When RbNiZn4Sb2 (space group P4/mmm) is calculated with r2SCAN+rVV10, the M_tot is 0.00 μB per formula unit. We ran r2SCAN+rVV10 on K3CeU2Se6 (space group C2/m, #12) and found that its total magnetic moment is 7.00 μB/formula unit. We ran r²SCAN on Ga4GeSi2As6Se3 (space group C2, #5) and found that its magnetic moment per formula unit is 0.00 μB. When Ba3P (space group R-3m, #166) is calculated with r2SCAN+rVV10, the magnetic moment is 0.00 μB per formula unit. We ran r²SCAN on BaRe4Si4 (space group I4/m) and found that its magnetic moment is 0.00 μB per formula unit. We ran vdW-DF-C09 on Ru2IrRhCo5Pt (space group Cm, #8) (remark: another spin order may be lower) and found that its magnetic moment per formula unit is 6.49 μB. When Tl2Cu2ZrTe4 (space group C222) is calculated with r2SCAN+rVV10, the M_tot is 0.00 μB per formula unit. When La3TiSb5 (space group P63/mcm, #193) is calculated with r2SCAN+rVV10, the total magnetic moment is 0.00 μB per formula unit.